| Formula | Symmetry | Theory | Result |
|---|---|---|---|
| Ti$_{5}$Mg$_{3}$ | Cmmm, No. 65 | EAM (force field) | unit-cell volume 309.0 Å³; number of atoms in the cell 16 |
| ScPdSn | F$\bar{4}$3m, No. 216 | DFT (r2SCAN) | unit-cell volume (Z = 4) 259.7 Å³ |